Calculated properties

1. Sc-Zr-Ru-In compound ScZrRuIn (No. 99): PET-MAD-S 1.6 (machine-learned potential) cell volume V 79.63 Å³, number of formula units Z 1
2. Hf-Ta-Nb compound HfTa$_{6}$Nb$_{2}$ (No. 164): DFT-PBEsol cell volume V (9 atoms) 161.7 Å³
3. Cs2HgBr (Cmcm): BEEF-vdW cell volume V (16 atoms) 896.1 Å³, volume per atom 56.01 Å³
4. ilmenite-type MgSiO$_{3}$: DFT-PBE cell volume V (hexagonal axes) 271.8 Å³, number of formula units Z 6
5. barium titanium tin oxide Ba$_{2}$TiSnO$_{6}$ (No. 225): PBE+U cell volume V 554.4 Å³, number of formula units Z 4
6. CuAgHgSnSe$_{2}$Te$_{2}$ (No. 5): DFT (r2SCAN) cell volume V 466.4 Å³, number of atoms in the cell 16
7. CdHg$_{2}$S$_{2}$Se (No. 160): Stillinger-Weber (force field) cell volume V (hexagonal axes, 18 atoms) 467.0 Å³
8. potassium yttrium iodide KY$_{2}$I$_{7}$ (No. 65): r2SCAN+rVV10 cell volume V 894.2 Å³, number of formula units Z 2